crystal, symmetry, case, method, remark, result
trigonal Zn2Sr2O2TeS, P3m1, n-type carriers, HSE06 with spin–orbit coupling, -, Seebeck coefficient S at T = 300 K and doping concentration 1e+18 cm⁻³ -344 μV K⁻¹; Seebeck coefficient S at T = 300 K and doping concentration 1e+19 cm⁻³ -162 μV K⁻¹; Seebeck coefficient S at T = 300 K and doping concentration 1e+20 cm⁻³ -51 μV K⁻¹
monoclinic SbS2, C2/m, n-type carriers, HSE06 with spin–orbit coupling, -, Seebeck coefficient S at T = 300 K and doping concentration 1e+18 cm⁻³ -531 μV K⁻¹; Seebeck coefficient S at T = 300 K and doping concentration 1e+19 cm⁻³ -334 μV K⁻¹; Seebeck coefficient S at T = 300 K and doping concentration 1e+20 cm⁻³ -143 μV K⁻¹; Seebeck coefficient S at T = 300 K and doping concentration 1e+21 cm⁻³ -35 μV K⁻¹
RbSmS2, R-3m, electrons, HSE06 hybrid DFT, -, Seebeck coefficient S at T = 300 K and doping concentration 1e+18 cm⁻³ -530 μV K⁻¹; Seebeck coefficient S at T = 300 K and doping concentration 1e+19 cm⁻³ -333 μV K⁻¹; Seebeck coefficient S at T = 300 K and doping concentration 1e+20 cm⁻³ -151 μV K⁻¹; Seebeck coefficient S at T = 300 K and doping concentration 1e+21 cm⁻³ -41 μV K⁻¹
tetragonal Bi2Ni2HfMg, I-42d, n-type carriers, r2SCAN with spin–orbit coupling, "The undoped crystal's own electrons and holes change the coefficient by 10 μV/K or more up to 10¹⁸ per cm³ at 300 K, up to 10²⁰ at 600 K and up to 10²⁰ at 900 K, and the second set's often at heavier doping and lower temperature too. Those values, of which some even have their sign reversed, hang on the gap, and on giving electrons and holes the same relaxation time. HSE06 gives these bands a gap of 0.26 eV", Seebeck coefficient S at T = 300 K and doping concentration 1e+18 cm⁻³ -350 μV K⁻¹; Seebeck coefficient S at T = 300 K and doping concentration 1e+19 cm⁻³ -407 μV K⁻¹; Seebeck coefficient S at T = 300 K and doping concentration 1e+20 cm⁻³ -224 μV K⁻¹; Seebeck coefficient S at T = 300 K and doping concentration 1e+21 cm⁻³ -78 μV K⁻¹
perovskite ZrCaS3, Pnma, n-type carriers, HSE06 with spin–orbit coupling, -, Seebeck coefficient S at T = 300 K and doping concentration 1e+18 cm⁻³ -541 μV K⁻¹; Seebeck coefficient S at T = 300 K and doping concentration 1e+19 cm⁻³ -354 μV K⁻¹; Seebeck coefficient S at T = 300 K and doping concentration 1e+20 cm⁻³ -202 μV K⁻¹; Seebeck coefficient S at T = 300 K and doping concentration 1e+21 cm⁻³ -58 μV K⁻¹
orthorhombic Ba4AsPO, Cmcm, holes in the valence band, HSE06 with spin–orbit coupling, -, Seebeck coefficient S at T = 300 K and doping concentration 1e+18 cm⁻³ 410 μV K⁻¹; Seebeck coefficient S at T = 300 K and doping concentration 1e+19 cm⁻³ 223 μV K⁻¹; Seebeck coefficient S at T = 300 K and doping concentration 1e+20 cm⁻³ 103 μV K⁻¹; Seebeck coefficient S at T = 300 K and doping concentration 1e+21 cm⁻³ 56 μV K⁻¹
Zn3BeTe4, I-42m, holes, r2SCAN with spin–orbit coupling, -, Seebeck coefficient S at T = 300 K and doping concentration 1e+18 cm⁻³ 450 μV K⁻¹; Seebeck coefficient S at T = 300 K and doping concentration 1e+19 cm⁻³ 259 μV K⁻¹; Seebeck coefficient S at T = 300 K and doping concentration 1e+20 cm⁻³ 99 μV K⁻¹; Seebeck coefficient S at T = 300 K and doping concentration 1e+21 cm⁻³ 29 μV K⁻¹
beta-K2CO3, C2/c, n-type carriers, HSE06 with spin–orbit coupling, -, Seebeck coefficient S at T = 300 K and doping concentration 1e+18 cm⁻³ -425 μV K⁻¹; Seebeck coefficient S at T = 300 K and doping concentration 1e+19 cm⁻³ -233 μV K⁻¹; Seebeck coefficient S at T = 300 K and doping concentration 1e+20 cm⁻³ -80 μV K⁻¹